Computed values

MACE-MPA-0 (machine-learned potential) gives B1 yttrium arsenide a unit cell volume (Z = 4) of 199.6 Å³.
PBEsol predicts that rock-salt RbI (space group Fm-3m) has a volume of the unit cell (8 atoms) of 387.7 Å³.
r²SCAN predicts that IrV3O9 (space group C2/c) has a unit cell volume (Z = 4) of 799.2 Å³ and a volume per atom of 15.37 Å³.
HSE06 predicts that Ti3TaAl2C2 (space group P3m1) has a volume of the conventional unit cell of 110.3 Å³ and a number of formula units Z of 1.
rVV10 gives Mo2WSe6 (space group Cm) a unit cell volume of 383.9 Å³ and a number of atoms in the cell of 18.
PBEsol predicts that Nb6AlSb (space group Pm-3) has a cell volume of 139.9 Å³ and a number of atoms in the cell of 8.
PBE gives TbMn8Ge3 (space group C2/c) a cell volume V of 662.9 Å³ and a number of formula units Z of 4.
PBEsol gives RuCoPtIr (space group P4mm) a unit-cell volume of 53.04 Å³ and a number of atoms in the cell of 4.
vdW-DF3-opt2 gives Pb2CdO2I2 (space group C2/m) a unit-cell volume of 355.6 Å³ and a number of atoms in the cell of 14.
PBEsol gives copper cadmium tin selenide (Cu2CdSnSe4) (space group Pmm2) a volume of the conventional unit cell of 193.3 Å³ and a number of atoms in the cell of 8.
r²SCAN predicts that Zn2Ti2SnO7 (space group Cmc2_1) has a unit cell volume of 656.6 Å³, a number of atoms in the cell of 48 and a volume per atom of 13.68 Å³.
HSE06 predicts that KNaSrNb6Cl18 (space group R3) has a conventional cell volume (hexagonal axes) of 2006 Å³, a number of atoms in the cell of 81 and a volume per atom of 24.76 Å³.